{"formula": "Cs4Mn3AsF15", "sg": "P21/m", "xc": "r2SCAN+U", "shear modulus [GPa]": 13, "Young's modulus [GPa]": 34}